Simulation summary

Formula	Symmetry	System	Functional	Remark	Result	expt.
K3BrCl2	P-3m1	-	optB86b-vdW	-	volume 32.0 Å^3/atom	-
AuLa3N	Cmcm	-	r2SCAN+rVV10	-	La 5d orbital occupancy per atom 2.0; centroid of the occupied La 5d PDOS (EF = 0) -1.88 eV; La 4f orbital occupancy per atom 0.2; centroid of the occupied La 4f PDOS (EF = 0) -2.05 eV; Au 5d orbital occupancy per atom 9.5; centroid of the occupied Au 5d PDOS (EF = 0) -5.05 eV	-
Ga2NiSc	Cmcm	-	r²SCAN	-	Sc 3d orbital occupancy per atom 1.9; centroid of the occupied Sc 3d PDOS (EF = 0) -2.01 eV; Ni 3d orbital occupancy per atom 8.8; centroid of the occupied Ni 3d PDOS (EF = 0) -2.08 eV; Ga 4s orbital occupancy per atom 1.1; centroid of the occupied Ga 4s PDOS (EF = 0) -6.86 eV	-
Ir2ScSi2	I4/mmm	-	r²SCAN	-	ρλ along the worst axis 19.4 ×10⁻¹⁶ Ω m²	-
β-Ga2O3/β-Al0.75In0.5Ga0.75O3 heterojunction on a (−201) β-Al1.25In0.5Ga0.25O3 substrate	-	-	a dielectric-dependent hybrid+SOC	this method failed a lab check: barrier for holes	valence-band edge of β-Ga2O3 above that of β-Al0.75In0.5Ga0.75O3 -0.223 eV	-
PtSm2BaO5	P4/mbm	vacancy on the O sublattice (V(O)), site 2b at 0 0 0.5, in the growth that favours it most	r2SCAN with HSE06 band edges	further charges may be stable	E_f(q = +2, EF = E_VBM) -1.36 eV; E_f(q = +1, EF = E_VBM) 1.26 eV; E_f(q = 0, EF = E_VBM) 2.17 eV	-
FeAl	P4/mmm	neutral Fe vacancy, Fe-rich	r²SCAN	-	E_f 0.42 eV	-
HfZr2	P6/mmm	-	HISS	without LO-TO splitting	ω_max(Γ) 155 cm^-1	-
ZnCu5P	P4/mmm	-	r²SCAN	-	enthalpy of formation -0.06 eV/atom	-
proustite Ag3AsS3	-	-	HSE06+SOC	-	intrinsic thermopower at 900 K 0 uV/K	-
amorphous Al0.5Li0.25Si0.13P0.12O1.435	-	-	r2SCAN+rVV10	a learned potential made the glass	ρ 2.779 g/cc; Young modulus 110.587 GPa; mean cation coordination number 4.262; mean bond length 1.803 Å; formation energy -2.960 eV/atom	-
NiO2	P63mc	two-dimensional crystal, 1 layer	r2SCAN+rVV10	-	cleavage energy 0.37 J m-2	-
Zr2HfSc6	C2/m	-	r²SCAN	-	Sc 3d partial density of states at the Fermi level per eV per Sc atom 0.84; Hf 5d partial density of states at the Fermi level per eV per Hf atom 1.15; Zr 4d partial density of states at the Fermi level per eV per Zr atom 1.18	-
CoPSe	P21/c	+1.2% biaxial strain in the (100) plane	HSE	-	cell length a 5.738 Å; cell parameter along the b axis 5.614 Å; lattice constant c 5.773 Å; mass density 6.243 g/cc; average nearest-neighbor distance 2.250 Å; shortest Co nearest-neighbour distance 2.217 Å	CoPSe (pyrite-type derivative, Pa-3): density = 6.29 g/cm³ (298 K, high-pressure modification, X-ray density)
Ti5Si3/GaAs(110) contact	-	-	r2SCAN with HSE06 band edges	this method failed a lab check: a barrier's change between two contacts on one III–V crystal; this method failed a lab check: a barrier's change between two nitrides or other such compounds on Si or Ge	n-type Schottky barrier height 0.38 eV; p-type Schottky barrier height 0.84 eV	-
SmPtAl	Pnma	-	r²SCAN	-	ρλ along the worst axis 24.9 ×10⁻¹⁶ Ω m²	-
UCsPo2	P63/mmc	-	r2SCAN+rVV10 shifted to the HSE06 gap	-	computed optical absorption onset relative to Eg 0.00 eV; lowest photon energy with direct absorption coefficient α_dir ≥ 10 μm⁻¹ 1.52 eV; α_dir(589 nm) 4.5 per μm; ideal solar cell efficiency η (thickness L = 0.5 μm, direct absorption) 32.5 %	-
Ru6Pa2P	Fm-3m	-	r²SCAN	-	position of the reflectivity dip 490 nm; R_min at the reflectivity dip 48 %	-
In(001) deposited on HgPo(100)	-	-	r2SCAN+rVV10	-	interface separation energy 0.89 J m-2; shortest nearest-neighbor distance across the interface 3.05 Å; Φ(In) − Φ(HgPo) -0.78 eV	-
Ti4ScN5	Immm	-	r²SCAN	-	net magnetization 0.00 μB per atom	-
SnIn2ZnAs4	I-42m	at 300 K	r2SCAN+rVV10	-	50% thermal conductivity accumulation frequency at 100 nm grain size 51 cm^-1; 90% thermal conductivity accumulation frequency at 100 nm grain size 119 cm^-1	-
RhV5Si2	P-4m2	-	TM	-	average DOS within approximately ±0.2 eV of the Fermi level 0.693 states/eV per atom	-
trigonal K2SiH6	-	(11-20) facet, 10.6 Å film	r²SCAN	-	E_vac − E_CBM 1.94 eV	-
VTl2Br4F2	I4/mmm	-	r2SCAN+U+rVV10	-	Neel temperature 1.8 K; magnetic transition temperature from mean-field theory (MFT) 2.6 K; paramagnetic Curie–Weiss temperature -5.0 K; magnon bandwidth 2.0 meV; maximum spin-wave velocity 1.3 km/s; slowest spin-wave velocity vsw 0.68 km/s	-